Simulation summary

BiHfBa₂O₆ (space group C2/m); SevenNet-l3i5 (machine-learned potential); cell volume 320.5 Å³; number of atoms in the cell 20
BiRbFr₂H₂F₄ (space group I4/mmm); HSE12; unit-cell volume 486.8 Å³; number of formula units Z 2
ZrHfCr₂N₄ (space group P2/m); DFT (PBE); conventional cell volume 82.41 Å³; number of formula units Z 1
Sb₄Se₃Te₃ (space group C2/m); DFT (PBEsol); conventional cell volume (20 atoms) 587.4 Å³
Ba₃H₂I₄ (space group P2₁/m); r²SCAN+rVV10; unit-cell volume (18 atoms) 639.0 Å³
AgBa₂Sb (space group Fm3̄m); DFT (PBE); volume of the unit cell (16 atoms) 582.1 Å³
IrNiSr (space group Imma); r²SCAN+rVV10; cell volume V (Z = 4) 211.1 Å³
InGaO3 (space group R32); MACE-MPA-0+D3(BJ) (machine-learned potential); unit cell volume (hexagonal axes, Z = 6) 340.5 Å³; volume per atom 11.35 Å³
TiZr₅N₆ (space group P3̄m1); DFT (PBE); cell volume (12 atoms) 140.5 Å³
BaSrAg4O4 (space group I-4m2); MACE-MPA-0 (machine-learned potential); unit cell volume 373.4 Å³; number of atoms in the cell 20
MoWO6 (space group P4mm); PBEsol+U; unit cell volume 111.4 Å³; number of formula units Z 1
UPaAs₄ (space group P4mm); DFT (r2SCAN); cell volume V (6 atoms) 131.9 Å³
CrTa₂C₃ (space group Immm); SevenNet-0 (machine-learned potential); unit cell volume 127.1 Å³; number of formula units Z 2; volume per atom 10.59 Å³
AlGa₂YAs₄ (space group I4̄2m); DFT (PBEsol); unit cell volume (Z = 2) 403.7 Å³
Mg7RuBe8Si16P32 (space group P1); HSEsol; cell volume V (Z = 1) 1165 Å³
BaAu3Si (space group Pm-3m); DFT (PBEsol); unit-cell volume (Z = 1) 117.8 Å³